Formula & Space group & System & Theory & Result \\
\hline
SrNb2O6 & P21/c & n-type carriers & HSE06+SOC & 900 K Seebeck coefficient when doped to 1e+18 carriers per cubic centimeter -760 μV/K; 900 K Seebeck coefficient when doped to 1e+19 carriers per cubic centimeter -561 μV/K; 900 K Seebeck coefficient when doped to 1e+20 carriers per cubic centimeter -364 μV/K; 900 K Seebeck coefficient when doped to 1e+21 carriers per cubic centimeter -173 μV/K \\
Ca2Au2Al & C2/m & - & r²SCAN & unscreened intraband plasma energy 3.71 eV; minimum principal-axis bare plasma energy ħω_p,min 2.80 eV; lowest plasmon excitation energy 9.33 eV; negative of the ratio of the real to the imaginary part of the permittivity at 633 nm 0.83; solar absorptance αs (opaque) 32 %; fraction of daylight transmitted by a 10-nm-thick film 36 % \\
BaNb5O13 & Pbcm & - & r²SCAN & Ba 5d projected DOS at the Fermi level (states/eV per Ba atom) 0.009; Nb 4d projected DOS at the Fermi level (states/eV per Nb atom) 0.39; O 2p projected DOS at the Fermi level (states/eV per O atom) 0.019 \\
BaCaF4 & Cmc21 & - & r²SCAN & crystal density 3.98 g/cm3; E_compound − E_competing phases 71 meV atom⁻¹; cohesive energy of the solid 5.42 eV/atom \\